| Formula | Space group | Functional | Calculated energy gap, corrected for any spin-orbit coupling, minus the depth of the self-trapped hole (STH) state measured from the VBM [eV] |
|---|---|---|---|
| Zn7Ge(SH)16 | C2 | derived from HSE06, and from the study of self-trapping (r2SCAN, with the carrier's self-interaction removed), with any spin-orbit correction | 1.76 |
| Rb6In2NHS5 | P1 | derived from HSE06, and from the study of self-trapping (r2SCAN+rVV10, with the carrier's self-interaction removed), with any spin-orbit correction | 1.66 |